Simulation summary

When Sn₂HgAs₂ (R-3m, No. 166) is calculated with HSE06, the bandgap calculated with spin–orbit coupling (SOC) is 0.00 eV.
When Zr2AuSb3 (P-4m2) is calculated with r2SCAN, the bandgap calculated with spin–orbit coupling (SOC) is 0.00 eV.
When Pt₂Li₅Si (P-4m2, No. 115) is calculated with r2SCAN, the bandgap calculated with spin–orbit coupling (SOC) is 0.00 eV.
We ran r2SCAN on ZnAuPdBa (R3m, No. 160) and found that its bandgap calculated with spin–orbit coupling (SOC) is 0.00 eV.
When Ta2PdSe4S2 (C2/m) is calculated with HSE06, the bandgap calculated with spin–orbit coupling (SOC) is 0.00 eV.
We ran HSE06 on W₃CuY₄Ba₈O₂₄ (I4/mmm, No. 139) and found that its bandgap calculated with spin–orbit coupling (SOC) is 2.32 eV.
When TiCo2Au (P4/mmm) is calculated with r2SCAN, the bandgap calculated with spin–orbit coupling (SOC) is 0.00 eV.
When Al₂Cu₂PtPdZr₂ (P-4m2, No. 115) is calculated with r2SCAN, the bandgap calculated with spin–orbit coupling (SOC) is 0.00 eV.
When Au₂SrBa₂ (P4/mbm, No. 127) is calculated with r2SCAN, the bandgap calculated with spin–orbit coupling (SOC) is 0.00 eV.
We ran r2SCAN on In₉Au₄Mg₁₁ (Cmmm, No. 65) and found that its bandgap calculated with spin–orbit coupling (SOC) is 0.00 eV.
We ran HSE06 on Ba2Te2Se5 (Imma) and found that its bandgap calculated with spin–orbit coupling (SOC) is 0.00 eV.